Formula & Space group & Method & Result \\
\hline
Eu2(CO3)3 & C2 & r2SCAN & rigidity modulus 25.8 GPa; tensile modulus 66.9 GPa; Poisson's ratio ν 0.29; mass per unit volume 4.02 g cm⁻³; incompressibility K 53.6 GPa; elastic anisotropy (universal index) 1.8 \\
Mo2O4(PO4) & P212121 & r2SCAN+U & rigidity modulus 66.6 GPa; tensile modulus 149 GPa; mass per unit volume 3.87 g cm⁻³; incompressibility K 62.7 GPa; elastic anisotropy (universal index) 0.24 \\
SrY2Te4 & P2/m & r2SCAN+rVV10 & rigidity modulus 22.3 GPa; tensile modulus 55.0 GPa; Poisson's ratio ν 0.23; mass per unit volume 5.06 g cm⁻³; incompressibility K 34.1 GPa; elastic anisotropy (universal index) 0.84 \\
tetragonal Ba2CuGa7 & P4mm & r2SCAN & rigidity modulus 33.0 GPa; tensile modulus 82.7 GPa; Poisson's ratio ν 0.25; mass per unit volume 6.30 g cm⁻³; incompressibility K 56.0 GPa; elastic anisotropy (universal index) 0.17 \\
monoclinic Sr6RhPd & C2/m & r2SCAN+rVV10 & rigidity modulus 11.1 GPa; tensile modulus 27.7 GPa; Poisson's ratio ν 0.24; mass per unit volume 3.67 g cm⁻³; incompressibility K 17.6 GPa; elastic anisotropy (universal index) 0.32 \\
rhombohedral Mg2CoCr3S8 & R-3m & r2SCAN & rigidity modulus 37 GPa; tensile modulus 98 GPa \\
rhombohedral Zn2BeFeSi2O8 & R3 & r2SCAN+U & rigidity modulus 44 GPa; tensile modulus 119 GPa \\
DyNiGe & Pnma & r2SCAN & rigidity modulus 63.6 GPa; tensile modulus 161 GPa; Poisson's ratio ν 0.27; mass per unit volume 9.31 g cm⁻³; incompressibility K 113 GPa; elastic anisotropy (universal index) 0.22 \\